DFT results

With DFT (r2SCAN), we obtain for La2GaAlO6 (P21/c) (temperature: 400) a c-axis lattice thermal conductivity at 400 K from the Boltzmann transport equation with r2SCAN of 4.33 W/m·K.